Simulation summary

SCAN gives zinc monoselenide (ZnSe) [P6_222, hexagonal] a unit cell volume of 122.3 Å³, a number of atoms in the cell of 6 and a volume per atom of 20.38 Å³.